DFT results

Within HSE06, CoV2O6 (space group C2/c) is found to have a computed bandgap energy of 3.19 eV. Within HSE06, Fr2AgNiF6 (space group I4/mmm) is found to have a computed bandgap energy of 1.77 eV. Within HSE06, KCu2MoBr8 (space group P-1) is found to have a computed bandgap energy of 1.30 eV. beta-Na2S2 was studied in r2SCAN-L, where its computed bandgap energy equals 1.44 eV. NbCoNiSi2 (space group I-4m2) was studied in HSE12, where its computed bandgap energy equals 0.00 eV. Within r2SCAN, RbGaO2 (space group Pbca) is found to have a computed bandgap energy of 3.83 eV. Within HSE06, Sc2Zn3Ge3 (space group Pmmm) is found to have a computed bandgap energy of 0.00 eV. Within HSE06, LiP4N7 (space group Pmn21) is found to have a computed bandgap energy of 5.73 eV.